Simulation summary

* HfTe2 (hafnium(IV) telluride) (P6_3mc): r2SCAN+rVV10 E above hull 7 meV per atom, cohesion energy 4.87 eV per atom, D(EF) 0.14 per eV per atom, unrenormalized Sommerfeld coefficient γ0 0.96 mJ/(mol K²), calculated density 7.66 g/cm³, E_form (SOC) -0.972 eV per atom
* V8Cr2Mn (C2/m): DFT (r2SCAN) E above hull 35 meV per atom, cohesion energy 4.33 eV per atom, D(EF) 1.05 per eV per atom, unrenormalized Sommerfeld coefficient γ0 27.2 mJ/(mol K²), calculated density 6.77 g/cm³
* Cu3Zn7 (C2/m): DFT (r2SCAN) E above hull 43 meV per atom, cohesion energy 2.26 eV per atom, D(EF) 0.21 per eV per atom, unrenormalized Sommerfeld coefficient γ0 4.9 mJ/(mol K²), calculated density 8.31 g/cm³
* InGa6Sn2 (C2/m): DFT (r2SCAN) E above hull 131 meV per atom, cohesion energy 2.75 eV per atom, D(EF) 0.36 per eV per atom, unrenormalized Sommerfeld coefficient γ0 7.56 mJ/(mol K²), calculated density 6.17 g/cm³, E_form (SOC) 0.132 eV per atom
* ScHf2Co3 (P-3m1): DFT (r2SCAN) E above hull 3 meV per atom, cohesion energy 5.55 eV per atom, D(EF) 0.40 per eV per atom, unrenormalized Sommerfeld coefficient γ0 5.70 mJ/(mol K²), calculated density 10.19 g/cm³, E_form (SOC) -0.404 eV per atom
* Sc6FeGa2 (P-62m): DFT (r2SCAN) E above hull 40 meV per atom, cohesion energy 4.18 eV per atom, D(EF) 0.58 per eV per atom, unrenormalized Sommerfeld coefficient γ0 12.24 mJ/(mol K²), calculated density 4.16 g/cm³
* SrTaO3 (Imma): DFT (r2SCAN) E above hull 73 meV per atom, cohesion energy 6.78 eV per atom, D(EF) 0.22 per eV per atom, unrenormalized Sommerfeld coefficient γ0 2.60 mJ/(mol K²), calculated density 8.04 g/cm³, E_form (SOC) -3.121 eV per atom
* MgZn4Bi (F-43m): DFT (r2SCAN) E above hull 172 meV per atom, cohesion energy 1.57 eV per atom, D(EF) 0.29 per eV per atom, unrenormalized Sommerfeld coefficient γ0 4.14 mJ/(mol K²), calculated density 7.48 g/cm³, E_form (SOC) 0.099 eV per atom
* CaMgIn2 (Pnma): DFT (r2SCAN) E above hull 27 meV per atom, cohesion energy 2.57 eV per atom, D(EF) 0.37 per eV per atom, unrenormalized Sommerfeld coefficient γ0 3.44 mJ/(mol K²), calculated density 4.70 g/cm³
* Ba3CrS5 (P6_3/mcm): r2SCAN+rVV10 E above hull 48 meV per atom, cohesion energy 4.77 eV per atom, D(EF) 0.06 per eV per atom, unrenormalized Sommerfeld coefficient γ0 1.35 mJ/(mol K²), calculated density 4.72 g/cm³
* TbRhSb (Pnma): DFT (r2SCAN) (remark: 4f levels left out) E above hull 0.0 meV per atom, D(EF) 0.47 per eV per atom, unrenormalized Sommerfeld coefficient γ0 3.36 mJ/(mol K²), calculated density 9.99 g/cm³, E_form (SOC) -1.121 eV per atom
* ScVN2 (R-3m): DFT (r2SCAN) E above hull 53 meV per atom, cohesion energy 6.28 eV per atom, D(EF) 0.21 per eV per atom, unrenormalized Sommerfeld coefficient γ0 2.00 mJ/(mol K²), calculated density 5.14 g/cm³